DFT results

BaSrNi3F10 [C2/m] was studied in PBE+U, where its unit cell volume equals 799.8 Å³, its number of formula units Z equals 4 and its volume per atom equals 13.33 Å³. Within PBEsol, Ti8C5 [R-3m] is found to have a unit cell volume (hexagonal axes, Z = 3) of 470.9 Å³. Within r²SCAN+D3(BJ), Ag4SnSb [P4/mmm] is found to have a unit cell volume (6 atoms) of 119.4 Å³. SrMgAu5 [I-4m2] was studied in r2SCAN, where its volume of the unit cell equals 282.6 Å³ and its number of atoms in the cell equals 14. AlGaSb2O8 [Cm] was studied in PBEsol, where its conventional cell volume equals 293.3 Å³ and its number of formula units Z equals 2. Within PBE, LaAl3B [I4mm] is found to have a unit cell volume (Z = 2) of 175.9 Å³. Within r²SCAN+D3(BJ), Cs2Na3LiSbAs [Pm] is found to have a unit cell volume of 269.1 Å³ and a number of atoms in the cell of 8. BaAlSiH [P3m1] was studied in r2SCAN, where its cell volume V (4 atoms) equals 84.88 Å³.